DFT results

According to DFT-PBE, Rb4Br3F (Pm-3m) (remark: doubtful: the cell and its end members may not have kept one structure) has a formation energy referenced to the Fm-3m phases of RbF and RbBr of 83.82 meV atom⁻¹.